According to HSE06+D3, In2SeS in Cm (remark: doubtful: it relaxed to a cell whose proportions differ from the given one's by over 8%) has a cell volume V of 214.3 Å³, a number of formula units Z of 2 and a volume per atom of 26.78 Å³.

According to PBEsol, Mn8C3N in C2/m has a cell volume V (24 atoms) of 223.8 Å³.

At the rev-vdW-DF2 level, Al2Si2O7 in C2/m shows a cell volume V of 218.2 Å³ and a number of formula units Z of 2.

According to r2SCAN, HfPbF6 in Cmme has a cell volume V (Z = 4) of 446.4 Å³ and a volume per atom of 13.95 Å³.

According to r2SCAN+D4, ErSeI in Pmmn has a cell volume V (Z = 2) of 210.4 Å³.

According to PBE, C14 Ni3Nb2Si has a cell volume V of 157.6 Å³ and a number of formula units Z of 2.

At the r2SCAN+rVV10 level, InAlP2 in P-4m2 shows a cell volume V of 91.12 Å³ and a number of formula units Z of 1.

According to GFN1-xTB (tight binding), ordered MoS0.25Se1.75 in Pm (remark: doubtful: it relaxed to a cell whose proportions differ from the given one's by over 8%) has a cell volume V of 239.6 Å³ and a number of atoms in the cell of 12.

According to SevenNet-l3i5 (machine-learned potential), In4PAsSb2 in P-4m2 has a cell volume V of 257.5 Å³, a number of formula units Z of 1 and a volume per atom of 32.19 Å³.

According to r2SCAN+rVV10, CdCeCsSe3 in Cmcm has a cell volume V (24 atoms) of 788.6 Å³.

According to r2SCAN, GaInCdTe4 in I-4 has a cell volume V of 480.0 Å³ and a number of formula units Z of 2.

At the revPBE level, orthorhombic PbCsBr3 shows a cell volume V (Z = 4) of 890.0 Å³.